{"compound": "Ag₂BeSiTe₄", "space_group": "I4̄2m", "method": "perturbation theory (r2SCAN)", "high-frequency dielectric constant used as input to AMSET": 9.5}
{"compound": "tetragonal Cu₂S", "method": "perturbation theory (r2SCAN)", "high-frequency dielectric constant used as input to AMSET": 11.7}